DFT results

Within HSE, triclinic Cr(N2H5)2(SO4)2 (P-1) is found to have a calculated bandgap of 4.37 eV.
Ca2Ir2Ga3 (C2/m) was studied in r²SCAN, where its electric field gradient (EFG) Vzz at calcium nuclei equals -3.84 ×10²¹ V/m², its calcium electric field gradient (EFG) asymmetry parameter equals 0.35, its abs(CQ) for Ca equals 3.79 MHz and its highest Ca NQR frequency equals 0.801 MHz.
Within r²SCAN, tetragonal Li2Ti2RhIrGa2 (P-4m2) is found to have an absolute local spin moment on Ti including SOC of 0.45 Bohr magnetons and a spin contribution to the total magnetic moment with SOC of 1.48 μB per formula unit.
Si4SeS3 (C2) was studied in DFT-LDA (remark: doubtful: it relaxed to a cell whose proportions differ from the given one's by over 8%), where its energy of mixing ΔE_mix (reference states: SiS and SiSe, both in space group C2/m) equals 1.492 meV per atom.
Within r²SCAN, orthorhombic La2MgIr2 (Immm) is found to have an elastic constant C44 of 13.2 GPa, an elastic constant C55 of 16.6 GPa and an elastic constant C66 of 7.1 GPa.
rhombohedral LaB2C (R-3m) was studied in r²SCAN, where its electric field gradient (EFG) Vzz at boron nuclei equals 1.29 ×10²¹ V/m², its boron electric field gradient (EFG) asymmetry parameter equals 0.96, its abs(CQ) for B equals 1.27 MHz, its highest B NQR frequency equals 0.725 MHz, its electric field gradient (EFG) Vzz at carbon nuclei equals 2.98 ×10²¹ V/m² and its carbon electric field gradient (EFG) asymmetry parameter equals 0.90.
orthorhombic LaSc2N3 (Imm2) was studied in r²SCAN, where its heat of formation equals -1.85 eV atom⁻¹.
trigonal SrPaNbO6 (P-31c) was studied in r²SCAN, where its hole eff. mass (ab plane) equals 2.4 m0 and its hole effective mass along [001] equals 5.9 m0.